First-principles data

orthorhombic MgIn2F4 (space group Imm2, No. 44) was studied in DFT (r2SCAN), where its unit cell volume equals 242.9 Å³ and its number of atoms in the cell equals 14. B2 YZn (space group Pm-3m) was studied in DFT (LDA), where its unit cell volume equals 41.74 Å³ and its number of formula units Z equals 1. Rh8PdPt (space group P4/m) was studied in MS-PBEl, where its unit cell volume (Z = 1) equals 138.7 Å³ and its volume per atom equals 13.87 Å³. Within DFT (r2SCAN), tetragonal Tl2HgSnS4 (space group I-42m, No. 121) is found to have a unit cell volume of 422.1 Å³, a number of formula units Z of 2 and a volume per atom of 26.38 Å³. monoclinic Pm29CdN29S (space group C2/m, No. 12) was studied in DFT (r2SCAN), where its unit cell volume (120 atoms) equals 2008 Å³. Within MACE-MPA-0 (machine-learned potential), FeMg2Al3Ga3 (space group P-62m) is found to have a unit cell volume of 154.1 Å³, a number of formula units Z of 1 and a volume per atom of 17.12 Å³. rhombohedral In2B2Al3As7 (space group R3m, No. 160) was studied in DFT (LDA), where its unit cell volume (hexagonal axes) equals 888.6 Å³ and its number of formula units Z equals 3. Within MS-PBEl, hcp Ru (space group P63/mmc) is found to have a unit cell volume of 26.89 Å³ and a number of atoms in the cell of 2. Within DFT (r2SCAN), rock salt LaBi is found to have a unit cell volume of 295.7 Å³ and a number of atoms in the cell of 8. cubic Sc6Ga2O (space group Fm-3m, No. 225) was studied in SCAN+rVV10, where its unit cell volume equals 663.1 Å³, its number of atoms in the cell equals 36 and its volume per atom equals 18.42 Å³. Within DFT (r2SCAN), monoclinic K2CN2 (space group P21, No. 4) is found to have a unit cell volume (10 atoms) of 193.2 Å³ and a volume per atom of 19.32 Å³. Within DFT (r2SCAN), trigonal Ti2N2S (space group P-3m1, No. 164) is found to have a unit cell volume (5 atoms) of 60.50 Å³. orthorhombic Mg3SnSe2Te2 (space group Pmmm, No. 47) was studied in DFT (r2SCAN), where its unit cell volume (Z = 1) equals 202.7 Å³. Within MACE-MPA-0 (machine-learned potential), CuAl2-type Ta2Ni (space group I4/mcm, No. 140) is found to have a unit cell volume (Z = 4) of 188.9 Å³ and a volume per atom of 15.74 Å³. orthorhombic AuAsTe (space group Pca21, No. 29) was studied in r2SCAN+D4, where its unit cell volume (Z = 4) equals 314.2 Å³. BNbC2 (space group P63mc) was studied in PET-OMat-S (machine-learned potential), where its unit cell volume (Z = 2) equals 84.97 Å³. trigonal ordered HfS1.5Te0.5 (space group P3m1, No. 156) was studied in rVV10, where its unit cell volume (6 atoms) equals 148.3 Å³ and its volume per atom equals 24.71 Å³. monoclinic Pb2CoWO6 (space group C2/m, No. 12) was studied in DFT (PBEsol), where its unit cell volume equals 247.6 Å³ and its number of formula units Z equals 2. triclinic ordered LaIn0.125Ga0.875O3 (space group P-1, No. 2) was studied in hybrid DFT (HSE06), where its unit cell volume equals 484.0 Å³ and its number of atoms in the cell equals 40. tetragonal Ta2CuNiAl8 (space group P4/mmm, No. 123) was studied in SevenNet-l3i5 (machine-learned potential), where its unit cell volume equals 220.6 Å³, its number of atoms in the cell equals 12 and its volume per atom equals 18.39 Å³. Within PET-OMat-S (machine-learned potential), tetragonal MgMnCu4Cd2 (space group P4/mmm, No. 123) is found to have a unit cell volume (8 atoms) of 121.9 Å³. CaPd2Si (space group Pnma) was studied in DFT (r2SCAN), where its unit cell volume equals 282.4 Å³ and its number of formula units Z equals 4. orthorhombic KOH·4H2O (space group Cmm2, No. 35) was studied in r2SCAN+rVV10, where its unit cell volume equals 227.7 Å³ and its number of atoms in the cell equals 30. orthorhombic Sr2PtAuGa4 (space group Amm2, No. 38) was studied in DFT (r2SCAN), where its unit cell volume equals 352.5 Å³, its number of formula units Z equals 2 and its volume per atom equals 22.03 Å³. triclinic C8H8CuF6N4Sb (space group P-1, No. 2) was studied in r2SCAN+rVV10, where its unit cell volume equals 623.8 Å³ and its number of formula units Z equals 2. tetragonal Au4Cu4Ge (space group I4/mmm, No. 139) was studied in r2SCAN+SOC, where its unit cell volume equals 267.7 Å³ and its number of atoms in the cell equals 18. Within DFT (r2SCAN), monoclinic ordered Hf0.5Zr0.5VCN (space group C2/m, No. 12) is found to have a unit cell volume of 346.2 Å³ and a number of atoms in the cell of 32. rhombohedral MgHfF6 (space group R-3, No. 148) was studied in DFT (r2SCAN), where its unit cell volume (hexagonal axes, 24 atoms) equals 360.7 Å³. rhombohedral ordered HgSe0.5Te0.5 (space group R3m, No. 160) was studied in DFT (LDA), where its unit cell volume (hexagonal axes, 24 atoms) equals 713.8 Å³. Within hybrid DFT (HSE06), cubic Tl2ZnO4 (space group Fd-3m, No. 227) is found to have a unit cell volume of 773.9 Å³ and a number of atoms in the cell of 56. Within r2SCAN+rVV10, rhombohedral InGaSe3 (space group R3m, No. 160) is found to have a unit cell volume (hexagonal axes, 15 atoms) of 378.6 Å³. Within DFT (r2SCAN), tetragonal Ti2FeIr2PdTl2 (space group P-4m2, No. 115) is found to have a unit cell volume (Z = 1) of 126.3 Å³.